## Ba2GaSi in Amm2
r2SCAN results
number of 3p electrons per silicon atom in filled states: 3.6
silicon 3p band centre (filled states only, Fermi level at zero): -1.67 eV